According to r2SCAN meta-GGA, α-NaHg has a volume of the conventional unit cell (16 atoms) of 400.8 Å³.